{"compound": "Rh3CuZn2", "space_group": "Cmmm, No. 65", "method": "DFT (r2SCAN)", "distance to the convex hull [meV/atom]": 62, "cohesive energy per atom [eV atom⁻¹]": 4.09, "DOS at EF [per eV per atom]": 1.03, "bare linear specific-heat coefficient γb [mJ/(mol K²)]": 14.64, "D_calc [g/cc]": 10.61}
{"compound": "Na4Sn2Si3O12", "space_group": "R-3c, No. 167", "method": "DFT (r2SCAN)", "phonon contribution to the entropy (T = 50 K) [J/(mol K)]": 29, "phonon contribution to the entropy (T = 100 K) [J/(mol K)]": 111, "phonon contribution to the entropy (T = 200 K) [J/(mol K)]": 279, "phonon contribution to the entropy (T = 298 K) [J/(mol K)]": 416, "phonon contribution to the entropy (T = 600 K) [J/(mol K)]": 714, "phonon contribution to the entropy (T = 1000 K) [J/(mol K)]": 964}
{"compound": "Cr8Co", "space_group": "I4/mmm, No. 139", "system": "+1.5% (001) biaxial strain", "method": "PBEsol+DMFT", "Sommerfeld parameter γ [mJ/(mol K²)]": 60.192}
{"compound": "Ni2Ga with 2 of 8 Ga atoms replaced by In", "method": "DFT (r2SCAN)", "remark": "it fails the test of stability", "relative volume of formation [%]": -15.0, "formation enthalpy ΔHf [eV/atom]": -0.249, "formation energy relative to competing phases [eV/atom]": 0.048}